Crystal  Space group  System  Functional  Remark  Result  lab value
MoSeTe  P63mc  -  PBEsol+DMFT  -  electronic heat capacity coefficient γ 1.887 mJ/(mol K²)  -
2H-aluminum phosphide (AlP)  -  -  r2SCAN  -  isochoric heat capacity (50 K) 5.2 J/(mol K); isochoric heat capacity (100 K) 16.2 J/(mol K); isochoric heat capacity (200 K) 33.2 J/(mol K); isochoric heat capacity (298 K) 40.8 J/(mol K); isochoric heat capacity (600 K) 47.4 J/(mol K); isochoric heat capacity (1000 K) 49.0 J/(mol K)  AlP (F-43m): heat capacity 10 cal/(mol K) (298 K)
Ge3C  R3m  -  PET-OMAD-S (machine-learned potential)  -  entropy at 298.15 K 98.76 J/(mol K)  -
Ti2Li  I4/mmm  -  PBEsol+DMFT  -  electronic heat capacity coefficient γ 5.802 mJ/(mol K²)  -
Ta3NbW2C3  P3m1  ordered, space group P3m1, 0% unlike pairs  PBEsol+DMFT  -  electronic heat capacity coefficient γ 8.001 mJ/(mol K²)  -
FeRuRhSi  F-43m  -  r2SCAN  -  energy above hull 15 meV/atom; cohesive energy 5.79 eV/atom; states at Fermi level 0.53 per eV per atom; unenhanced Sommerfeld coefficient 4.96 mJ/(mol K²); density 9.34 g/cm³  -
PaC2  I4/mmm  -  r2SCAN  -  energy above hull 17 meV/atom; cohesive energy 7.58 eV/atom; states at Fermi level 0.79 per eV per atom; unenhanced Sommerfeld coefficient 5.61 mJ/(mol K²); density 10.58 g/cm³; formation energy with spin-orbit coupling -0.391 eV/atom  -
amorphous Si0.169C0.753N0.078:H (23 at.% H, density 2.253 g/cm³)  -  -  r2SCAN+rVV10  a learned potential made the glass  vibrational entropy at 300 K 0.817 k_B per atom; zero-point energy 179 meV/atom  -
Sc6Si2AsSe3  C2/m  -  r2SCAN  -  energy above hull 20 meV/atom; cohesive energy 5.15 eV/atom; states at Fermi level 0.20 per eV per atom; unenhanced Sommerfeld coefficient 5.8 mJ/(mol K²); density 4.28 g/cm³  -
YScW2N6  C2/c  -  r2SCAN  -  vibrational entropy (50 K) 14 J/(mol K); vibrational entropy (100 K) 50 J/(mol K); vibrational entropy (200 K) 128 J/(mol K); vibrational entropy (298 K) 194 J/(mol K); vibrational entropy (600 K) 338 J/(mol K); vibrational entropy (1000 K) 457 J/(mol K)  -
Zr5Pb3P  P63/mcm  -  r2SCAN  -  energy above hull 0.0 meV/atom; cohesive energy 5.20 eV/atom; states at Fermi level 0.48 per eV per atom; unenhanced Sommerfeld coefficient 10.17 mJ/(mol K²); density 9.32 g/cm³; formation energy with spin-orbit coupling -0.732 eV/atom  -
amorphous Si55B45 oxynitride with 55% N  -  -  r2SCAN+rVV10  a learned potential made the glass  vibrational entropy at 300 K 1.27 k_B per atom; zero-point energy 121 meV/atom  -
Sr7SiN6  Pbcn  -  a learned potential, harmonic, on a structure that the potential relaxed and DFT didn't  -  ratio of the lowest phonon gap's upper edge to its lower (1 if there is no gap) by a learned potential 1.11; zero-point energy by a learned potential 51.1 meV per atom; vibrational entropy at 298 K by a learned potential 364 J/(mol K)  -
Ca2CuAu  P21/m  -  r2SCAN  -  energy above hull 20 meV/atom; cohesive energy 3.36 eV/atom; states at Fermi level 0.55 per eV per atom; unenhanced Sommerfeld coefficient 5.24 mJ/(mol K²); density 5.78 g/cm³; formation energy with spin-orbit coupling -0.501 eV/atom  -
Rh2Al3  P-3m1  -  PBEsol+DMFT  -  electronic heat capacity coefficient γ 7.115 mJ/(mol K²)  -
Zr12AgZn3  P4/mmm  -  r2SCAN  -  energy above hull 60 meV/atom; cohesive energy 4.80 eV/atom; states at Fermi level 0.83 per eV per atom; unenhanced Sommerfeld coefficient 31.5 mJ/(mol K²); density 7.03 g/cm³  -
La4Fe2Sn5  P-1  -  r2SCAN  -  energy above hull 109 meV/atom; cohesive energy 4.37 eV/atom; states at Fermi level 0.42 per eV per atom; unenhanced Sommerfeld coefficient 10.9 mJ/(mol K²); density 6.96 g/cm³; formation energy with spin-orbit coupling -0.609 eV/atom  -
TaRuNi4  F-43m  -  PBEsol+DMFT  -  electronic heat capacity coefficient γ 52.308 mJ/(mol K²)  -
amorphous Si95Sr5 oxynitride with 93% N  -  -  r2SCAN+rVV10  a learned potential made the glass  vibrational entropy at 300 K 1.29 k_B per atom; zero-point energy 109 meV/atom  -
hcp Ru  P63/mmc  -  PBEsol+DMFT  -  electronic heat capacity coefficient γ 2.222 mJ/(mol K²)  Sommerfeld coefficient 2.8 mJ/(mol K²) (A3)
Rb2(N3)I  P4/mbm  -  r2SCAN+rVV10  -  isochoric heat capacity (50 K) 66.6 J/(mol K); isochoric heat capacity (100 K) 97.2 J/(mol K); isochoric heat capacity (200 K) 114.0 J/(mol K); isochoric heat capacity (298 K) 121.8 J/(mol K); isochoric heat capacity (600 K) 134.4 J/(mol K); isochoric heat capacity (1000 K) 141.6 J/(mol K)  -
Ca6TeSe5  C2/m  -  r2SCAN+rVV10  -  vibrational entropy (50 K) 41 J/(mol K); vibrational entropy (100 K) 145 J/(mol K); vibrational entropy (200 K) 314 J/(mol K); vibrational entropy (298 K) 425 J/(mol K); vibrational entropy (600 K) 629 J/(mol K); vibrational entropy (1000 K) 781 J/(mol K)  -
luzonite-type In0.25Ga0.75As  -  -  r2SCAN+rVV10  -  isochoric heat capacity (50 K) 14.6 J/(mol K); isochoric heat capacity (100 K) 30.4 J/(mol K); isochoric heat capacity (200 K) 43.2 J/(mol K); isochoric heat capacity (298 K) 46.6 J/(mol K); isochoric heat capacity (600 K) 49.0 J/(mol K); isochoric heat capacity (1000 K) 49.6 J/(mol K)  -
Ba2MnPt4Sn3  P-4m2  -  r2SCAN  -  energy above hull 73 meV/atom; cohesive energy 4.78 eV/atom; states at Fermi level 0.48 per eV per atom; unenhanced Sommerfeld coefficient 11.2 mJ/(mol K²); density 10.25 g/cm³; formation energy with spin-orbit coupling -0.771 eV/atom  -